[r²SCAN+rVV10] Li₂BaGeS₄ [I4̄2m]: cell volume = 356.0 Å³, number of formula units Z = 2
[r²SCAN+D4] BiBrCl₂ [Pnma]: cell volume (Z = 4) = 458.9 Å³